Bi3Ag2NaS6 (space group C2/m, #12) by r2SCAN meta-GGA -> mean Bader basin volume (Na) 9.0 Å³, mean Bader basin volume (Ag) 19.5 Å³, mean Bader basin volume (Bi) 21.7 Å³, mean Bader basin volume (S) 26.7 Å³